Simulation summary

Meep, on PBEsol predicts that Co3InSn2 (P6/mmm) (gap: HSE06) has a mask's best-focus shift between two pitches of 10.1 nm and a dense-line contrast of the mask of 92.1 %.